DFT results

## CaBe2Ge2-type Ir2NdSi2
r2SCAN results
remark: 4f levels left out
hull distance: 26 meV atom⁻¹
DOS at the Fermi level: 0.48 per eV per atom
unenhanced Sommerfeld coefficient γ: 5.65 mJ/(mol K²)
calculated density: 11.32 g cm⁻³
E_form (SOC): -1.114 eV atom⁻¹

## Fe4HfTa (F-43m)
r2SCAN results
hull distance: 12 meV atom⁻¹
atomization energy per atom: 5.65 eV atom⁻¹
DOS at the Fermi level: 0.57 per eV per atom
unenhanced Sommerfeld coefficient γ: 8.10 mJ/(mol K²)
calculated density: 11.59 g cm⁻³
E_form (SOC): -0.162 eV atom⁻¹

## F10IrRb4 (I4/m)
r2SCAN results
hull distance: 57 meV atom⁻¹
atomization energy per atom: 3.53 eV atom⁻¹
DOS at the Fermi level: 0.57 per eV per atom
unenhanced Sommerfeld coefficient γ: 20.1 mJ/(mol K²)
calculated density: 4.23 g cm⁻³
E_form (SOC): -2.276 eV atom⁻¹

## Nb15Ta (Cmmm)
r2SCAN results
hull distance: 1 meV atom⁻¹
atomization energy per atom: 6.53 eV atom⁻¹
DOS at the Fermi level: 1.37 per eV per atom
unenhanced Sommerfeld coefficient γ: 51.7 mJ/(mol K²)
calculated density: 9.07 g cm⁻³
E_form (SOC): -0.001 eV atom⁻¹

## Ba2Pt3ZnGa4 (P-4m2)
r2SCAN results
hull distance: 43 meV atom⁻¹
atomization energy per atom: 4.14 eV atom⁻¹
DOS at the Fermi level: 0.51 per eV per atom
unenhanced Sommerfeld coefficient γ: 12.0 mJ/(mol K²)
calculated density: 9.42 g cm⁻³
E_form (SOC): -0.731 eV atom⁻¹

## Cd3F12Rb2Sc (R-3m)
r2SCAN results
hull distance: 78 meV atom⁻¹
atomization energy per atom: 3.89 eV atom⁻¹
DOS at the Fermi level: 0.13 per eV per atom
unenhanced Sommerfeld coefficient γ: 5.6 mJ/(mol K²)
calculated density: 3.84 g cm⁻³

## Zn2Ga5Al (Immm)
r2SCAN results
hull distance: 117 meV atom⁻¹
atomization energy per atom: 2.47 eV atom⁻¹
DOS at the Fermi level: 0.30 per eV per atom
unenhanced Sommerfeld coefficient γ: 5.76 mJ/(mol K²)
calculated density: 6.35 g cm⁻³

## Pt3Zr (P6_3/mmc)
r2SCAN results
hull distance: 21 meV atom⁻¹
atomization energy per atom: 6.78 eV atom⁻¹
DOS at the Fermi level: 0.18 per eV per atom
unenhanced Sommerfeld coefficient γ: 1.68 mJ/(mol K²)
calculated density: 17.24 g cm⁻³
E_form (SOC): -1.066 eV atom⁻¹

## CaGa4 (C2/m)
r2SCAN results
hull distance: 0.0 meV atom⁻¹
atomization energy per atom: 3.11 eV atom⁻¹
DOS at the Fermi level: 0.15 per eV per atom
unenhanced Sommerfeld coefficient γ: 1.80 mJ/(mol K²)
calculated density: 5.34 g cm⁻³

## SbTe2Ti2 (R-3m)
r2SCAN+rVV10 results
hull distance: 75 meV atom⁻¹
atomization energy per atom: 4.20 eV atom⁻¹
DOS at the Fermi level: 0.61 per eV per atom
unenhanced Sommerfeld coefficient γ: 7.20 mJ/(mol K²)
calculated density: 6.22 g cm⁻³
E_form (SOC): -0.671 eV atom⁻¹

## Al2GaRh3 (P4/mmm)
r2SCAN results
hull distance: 0.0 meV atom⁻¹
atomization energy per atom: 5.41 eV atom⁻¹
DOS at the Fermi level: 0.24 per eV per atom
unenhanced Sommerfeld coefficient γ: 3.42 mJ/(mol K²)
calculated density: 9.00 g cm⁻³

## L21 GeNi2Zn
r2SCAN results
hull distance: 49 meV atom⁻¹
atomization energy per atom: 3.87 eV atom⁻¹
DOS at the Fermi level: 0.44 per eV per atom
unenhanced Sommerfeld coefficient γ: 4.16 mJ/(mol K²)
calculated density: 8.99 g cm⁻³

## FeGeNb (P-62m)
r2SCAN results
hull distance: 19 meV atom⁻¹
atomization energy per atom: 5.34 eV atom⁻¹
DOS at the Fermi level: 0.52 per eV per atom
unenhanced Sommerfeld coefficient γ: 3.66 mJ/(mol K²)
calculated density: 8.36 g cm⁻³

## HfTi3Pd2 (P4mm)
r2SCAN results
hull distance: 13 meV atom⁻¹
atomization energy per atom: 5.22 eV atom⁻¹
DOS at the Fermi level: 0.61 per eV per atom
unenhanced Sommerfeld coefficient γ: 8.70 mJ/(mol K²)
calculated density: 8.83 g cm⁻³
E_form (SOC): -0.456 eV atom⁻¹

## As2La6PtS3 (C2/m)
r2SCAN+rVV10 results
hull distance: 50 meV atom⁻¹
atomization energy per atom: 5.92 eV atom⁻¹
DOS at the Fermi level: 0.58 per eV per atom
unenhanced Sommerfeld coefficient γ: 16.4 mJ/(mol K²)
calculated density: 6.50 g cm⁻³
E_form (SOC): -2.014 eV atom⁻¹

## Ca2Cu2Sr (Cmc2_1)
r2SCAN+rVV10 results
hull distance: 22 meV atom⁻¹
atomization energy per atom: 2.97 eV atom⁻¹
DOS at the Fermi level: 0.62 per eV per atom
unenhanced Sommerfeld coefficient γ: 7.35 mJ/(mol K²)
calculated density: 3.35 g cm⁻³

## RuTaV (I4mm)
r2SCAN results
hull distance: 56 meV atom⁻¹
atomization energy per atom: 6.64 eV atom⁻¹
DOS at the Fermi level: 0.63 per eV per atom
unenhanced Sommerfeld coefficient γ: 4.47 mJ/(mol K²)
calculated density: 12.37 g cm⁻³
E_form (SOC): -0.337 eV atom⁻¹

## Ge2Ho2Os (C2/m)
r2SCAN results
remark: 4f levels left out
hull distance: 0.0 meV atom⁻¹
DOS at the Fermi level: 0.44 per eV per atom
unenhanced Sommerfeld coefficient γ: 5.15 mJ/(mol K²)
calculated density: 10.92 g cm⁻³
E_form (SOC): -0.796 eV atom⁻¹

## Ba3La2Te6Y (C2/m)
r2SCAN+rVV10 results
hull distance: 31 meV atom⁻¹
atomization energy per atom: 4.78 eV atom⁻¹
DOS at the Fermi level: 0.50 per eV per atom
unenhanced Sommerfeld coefficient γ: 14.2 mJ/(mol K²)
calculated density: 5.82 g cm⁻³
E_form (SOC): -1.896 eV atom⁻¹

## Al3Cu2In (P-4m2)
r2SCAN results
hull distance: 53 meV atom⁻¹
atomization energy per atom: 3.63 eV atom⁻¹
DOS at the Fermi level: 0.26 per eV per atom
unenhanced Sommerfeld coefficient γ: 3.66 mJ/(mol K²)
calculated density: 5.28 g cm⁻³

## S6Ti2V (P-1)
r2SCAN+rVV10 results
hull distance: 26 meV atom⁻¹
atomization energy per atom: 5.03 eV atom⁻¹
DOS at the Fermi level: 0.12 per eV per atom
unenhanced Sommerfeld coefficient γ: 2.43 mJ/(mol K²)
calculated density: 3.33 g cm⁻³

## As2CaPd2Sr (P-3m1)
r2SCAN results
hull distance: 6 meV atom⁻¹
atomization energy per atom: 4.03 eV atom⁻¹
DOS at the Fermi level: 0.68 per eV per atom
unenhanced Sommerfeld coefficient γ: 9.60 mJ/(mol K²)
calculated density: 6.02 g cm⁻³

## Tb4RhCd (F-43m)
r2SCAN results
hull distance: 0.0 meV atom⁻¹
DOS at the Fermi level: 0.70 per eV per atom
unenhanced Sommerfeld coefficient γ: 9.90 mJ/(mol K²)
calculated density: 9.03 g cm⁻³

## SrMgRhSn2 (P4/nmm)
r2SCAN results
hull distance: 33 meV atom⁻¹
atomization energy per atom: 3.71 eV atom⁻¹
DOS at the Fermi level: 0.43 per eV per atom
unenhanced Sommerfeld coefficient γ: 5.00 mJ/(mol K²)
calculated density: 6.04 g cm⁻³
E_form (SOC): -0.615 eV atom⁻¹